DFT results

With r2SCAN, we obtain for BaCa(SeO4)2 (R-3) a theoretical E_g (direct) of 4.80 eV.
Calculations on the (001) surface of YIrO4 (P21/c) (ending in O over Y) with r2SCAN yield a surface relaxation Δz of the outer O atoms (relative to the slab center, outward positive) of -0.07 angstrom.
With r2SCAN, we obtain for rhombohedral B2GeO6Sr (R-3) a B–O nearest-neighbor distance of 1.38 angstrom, a Ge–O nearest-neighbor distance of 1.89 angstrom and a Sr–O nearest-neighbor distance of 2.53 angstrom.
Calculations on orthorhombic perovskite InLaO3 with DD-r2SCANH with spin-orbit coupling yield a theoretical E_gap of 5.24 eV.
With HSE06, we obtain for monoclinic CuGeO3 (C2/m) a theoretical energy band gap of an isolated layer of 3.99 eV.
Calculations on the oxygen vacancy (V(O)) in hexagonal BO9Tb3W (P63) (Wyckoff 6c, x = 0.2, y = 0.73, z = 0.67) with DD-RSH-CAM (remark: further charges may be stable; 4f levels left out) yield a transition level ε(+2/+1) measured from the VBM of 4.41 eV, a transition level ε(+2/+1) measured down from the CBM of 1.77 eV, a transition level ε(+1/0) measured from the VBM of 4.63 eV and a transition level ε(+1/0) measured down from the CBM of 1.56 eV.
Calculations on cubic AuMo3N (Pm-3m) with r2SCAN yield a Mo–N nearest-neighbor distance of 2.06 angstrom and a Mo–Au nearest-neighbor distance of 2.91 angstrom.
With r2SCAN+rVV10, we obtain for monoclinic N2Se2Sn (C2/m) a hole effective mass along the b axis of 0.42 mₑ and a m_h* along a of 0.44 mₑ.
Calculations on orthorhombic AlPd3Y3 (Cmcm) with r2SCAN yield an unscreened Drude ħω_p of 3.16 eV, a minimum unscreened ħω_p over polarizations of 2.00 eV, a position of the lowest plasmon resonance of 12.21 eV, a LSPR quality factor −ε′/ε″ (λ = 633 nm) of 0.73, a solar absorptivity of the opaque material of 36 % and a luminous transmittance of a 10 nm thick film of 40 %.
Calculations on monoclinic NaRaSe4Ta (P21/m) with r2SCAN+rVV10 yield an average Na Bader charge of 0.88 e, an average Ra Bader charge of 1.53 e, an average Ta Bader charge of 1.81 e and an average Se Bader charge of -1.06 e.
With r2SCAN+SOC, we obtain for tetragonal FeSn4 (P4/mmm) a magnetocrystalline anisotropy coefficient of -0.90 MJ/m³ and a magnetic anisotropy ΔE of -0.68 meV per magnetic atom.
Calculations on Hf4Mo3Mn5 (P-6m2) (double counting: fixed, kelvin: 600) with PBEsol+DMFT at 600 K with a fixed double counting, paramagnetic yield an energy gap from paramagnetic DMFT of 0.0 eV, an effective mass enhancement from dynamical mean-field theory of 1.50, a Sommerfeld constant per formula unit calculated within DMFT of 66.2 mJ/(mol K²), a largest long-lived local moment along one axis in paramagnetic DMFT of 0.70 μ_B and a largest instantaneous local magnetic moment along one axis from DMFT of 2.16 μ_B.